Computed values

orthorhombic zirconium monogermanide (ZrGe) (Pnma), (110) surface, 6.8 Å film
functional: DFT-r2SCAN
density of states within about 0.2 eV of the Fermi level: 0.600 states/eV per atom

tetragonal GaNi₅P (P4/mmm)
functional: DFT-r2SCAN
electrons per atom (filled shells, P 3p): 3.8
band centre from the Fermi level (filled shells, P 3p): -5.78 eV

monoclinic RhMn₂Se₄ (Cm)
functional: DFT-r2SCAN
shear modulus: 27.3 GPa
Young's modulus: 71.0 GPa
Poisson ratio: 0.30
density: 6.24 g/cm³
hydrostatic bulk modulus: 58.1 GPa
universal anisotropy index: 0.28

Mg3Ag2Au (P-3m1)
functional: DFT-r2SCAN
states at the Fermi level: 0.26 per eV per atom

rhombohedral IrMnS₃ (R3̄)
functional: r2SCAN + spin-orbit coupling
orbital moments (spins along c, Ir): 0.022 μB
orbital moments (spins along c, S): 0.006 μB
orbital moments (spins along a, Ir): 0.014 μB
orbital moments (spins along a, S): 0.007 μB

monoclinic SnZrF₆ (P2/c), (001) surface
functional: r2SCAN+rVV10
surface energy: 0.5 J/m2

tetragonal Bi₂PdSr (P4/nmm)
functional: r2SCAN+rVV10
interband ε2 (3 eV): 7.3
interband ε2 (5 eV): 6.7

cubic AgGdFr₂Cl₆ (Fm3̄m)
functional: r2SCAN+rVV10
Curie Weiss temperature: -0.71 K

Pb2ZrTiO6 (I4mm)
functional: DFT-r2SCAN
density: 7.94 g/cm³
energy above competing phases: 31 meV/atom
cohesive energy: 5.92 eV/atom

hexagonal FeNbB₄ (P6/mmm)
functional: DFT-r2SCAN
nearest neighbours (B–B): 1.77 Å
nearest neighbours (Fe–B): 2.28 Å
nearest neighbours (Nb–B): 2.43 Å

rhombohedral TiCuS₂ (R3m)
functional: DFT-r2SCAN
field gradient Vzz (Cu): -4.20 ×10²¹ V/m²
field gradient's asymmetry (Cu): 0.00
quadrupole coupling size (Cu): 22.3 MHz
highest NQR line (Cu): 11.2 MHz
field gradient Vzz (Ti): -2.25 ×10²¹ V/m²
field gradient's asymmetry (Ti): 0.00

orthorhombic germanium(IV) sulfide, at 600 K
functional: r2SCAN+rVV10
lattice thermal conductivity: 0.60 W/(m K)
isotopically pure lattice thermal conductivity: 0.60 W/(m K)
lattice thermal conductivity in 100 nm grains: 0.55 W/(m K)
lattice thermal diffusivity: 0.38 mm²/s
isochoric heat capacity: 1.58 MJ/(m³ K)
heat capacity weighted anharmonic linewidth percent of frequency: 6.2

Sr2AgO2I (R-3m)
functional: GW (G0W0 from r2SCAN)
theoretical smallest direct gap: 4.274 eV

C9H5N (P-1)
functional: GW (G0W0 from r2SCAN)
theoretical smallest direct gap: 5.296 eV

orthorhombic TiTa₂C₃ (Immm)
functional: DFT-PBEsol
phonon-limited resistivity at 300 K: 14 μΩ cm

monoclinic InLuI₆ (C2), free-standing 2D crystal, 2 layers
functional: r2SCAN+D3(BJ)
mean electron effective mass: 1.16 m_e